- Pt8Hf (space group No. 139): DFT (r2SCAN) unit cell volume 281.5 Å³, number of formula units Z 2, volume per atom 15.64 Å³